First-principles data

Formula, Space group, Functional, Result
magnesium hexafluorostannate, R3̄, r²SCAN, Froehlich coupling parameter of the electron polaron 3.77; Eb (electron polaron) 218 meV; electron-polaron mass m_pol 1.6 m0; mean energy of the longitudinal polar phonons 55 meV
magnesium cadmium selenide MgCd₂Se₃, Imm2, r2SCAN+rVV10 and r2SCAN, Froehlich coupling parameter of the electron polaron 0.541; Eb (electron polaron) 15 meV; electron-polaron mass m_pol 0.16 m0; dimensionless Fröhlich hole–phonon coupling constant 1.19; E_bind of the hole polaron 34 meV; mean energy of the longitudinal polar phonons 28 meV
YAsO₃, R3m, r²SCAN, Froehlich coupling parameter of the electron polaron 2.29; Eb (electron polaron) 161 meV; electron-polaron mass m_pol 1.4 m0; dimensionless Fröhlich hole–phonon coupling constant 5.25; E_bind of the hole polaron 382 meV; mean energy of the longitudinal polar phonons 68 meV
scandium triiodide, R3̄, r2SCAN+rVV10 and r2SCAN, Froehlich coupling parameter of the electron polaron 2.93; Eb (electron polaron) 82 meV; electron-polaron mass m_pol 5.4 m0; dimensionless Fröhlich hole–phonon coupling constant 2.01; E_bind of the hole polaron 56 meV
SbO(AsO₄), C2/c, r²SCAN, Froehlich coupling parameter of the electron polaron 1.73; Eb (electron polaron) 115 meV; electron-polaron mass m_pol 0.61 m0; mean energy of the longitudinal polar phonons 65 meV
o'-P2O5, Pnma, r2SCAN+rVV10 and r2SCAN, Froehlich coupling parameter of the electron polaron 1.80; Eb (electron polaron) 181 meV; electron-polaron mass m_pol 0.80 m0; dimensionless Fröhlich hole–phonon coupling constant 5.36; mean energy of the longitudinal polar phonons 98 meV
praseodymium thorium sulfide Pr₂ThS₅, Pnma, r²SCAN, Froehlich coupling parameter of the electron polaron 1.35; Eb (electron polaron) 49 meV; electron-polaron mass m_pol 0.82 m0; dimensionless Fröhlich hole–phonon coupling constant 1.53; E_bind of the hole polaron 55 meV; mean energy of the longitudinal polar phonons 35 meV
SrTe₃O₈, P4₂/m, r²SCAN, Froehlich coupling parameter of the electron polaron 2.36; Eb (electron polaron) 141 meV; electron-polaron mass m_pol 1.1 m0; dimensionless Fröhlich hole–phonon coupling constant 3.21; E_bind of the hole polaron 192 meV
lithium strontium gallium nitride LiSrGaN₂, C2/m, r²SCAN, Froehlich coupling parameter of the electron polaron 1.13; Eb (electron polaron) 60 meV; electron-polaron mass m_pol 0.32 m0; mean energy of the longitudinal polar phonons 52 meV
GaAsO₃, Cm, r²SCAN, Froehlich coupling parameter of the electron polaron 1.30; Eb (electron polaron) 96 meV; electron-polaron mass m_pol 0.48 m0; dimensionless Fröhlich hole–phonon coupling constant 2.85; E_bind of the hole polaron 214 meV; hole polaron effective mass 3.3 m0
SiP₂Se₆, R3, r2SCAN+rVV10 and r2SCAN, Froehlich coupling parameter of the electron polaron 0.329; Eb (electron polaron) 10 meV; electron-polaron mass m_pol 0.26 m0; mean energy of the longitudinal polar phonons 31 meV
BaSb₂B₂O₇, R32, r²SCAN, Froehlich coupling parameter of the electron polaron 3.77; Eb (electron polaron) 155 meV; dimensionless Fröhlich hole–phonon coupling constant 4.01; E_bind of the hole polaron 174 meV; hole polaron effective mass 3.0 m0; mean energy of the longitudinal polar phonons 41 meV
ZnIn₂GeO₆, R3, r²SCAN, Froehlich coupling parameter of the electron polaron 1.12; Eb (electron polaron) 75 meV; electron-polaron mass m_pol 0.27 m0; dimensionless Fröhlich hole–phonon coupling constant 3.87; E_bind of the hole polaron 269 meV; hole polaron effective mass 6.1 m0
GaSi3C3N, Pm, r²SCAN, Froehlich coupling parameter of the electron polaron 0.457; Eb (electron polaron) 50 meV; electron-polaron mass m_pol 0.47 m0; dimensionless Fröhlich hole–phonon coupling constant 0.691; E_bind of the hole polaron 76 meV; hole polaron effective mass 1.0 m0
terbium gold antimonide Tb₃Au₃Sb₄, I4̄3d, r²SCAN, Froehlich coupling parameter of the electron polaron 0.188; Eb (electron polaron) 2.4 meV; electron-polaron mass m_pol 0.28 m0; dimensionless Fröhlich hole–phonon coupling constant 0.347; E_bind of the hole polaron 4.4 meV; hole polaron effective mass 0.91 m0
silicon dioxide, C222, r²SCAN, Froehlich coupling parameter of the electron polaron 2.04; Eb (electron polaron) 206 meV; electron-polaron mass m_pol 0.93 m0; mean energy of the longitudinal polar phonons 98 meV